First-principles data

At the PBEsol+U level, NiMgP2O7 [C2] shows an electronic permittivity of 3.10, an ionic permittivity of 5.78, a refractive index of 1.76, a birefringence of 0.028, a reflectance below the gap of 0.076 and an electronic polarisability of 11.5 Å³ per formula unit.

According to DFT (r2SCAN), Ni2BaP3 [Cmcm] has a states at the Fermi level per eV per atom of its element (Ba 5d) of 0.16, a states at the Fermi level per eV per atom of its element (Ni 3d) of 0.36 and a states at the Fermi level per eV per atom of its element (P 3p) of 0.25.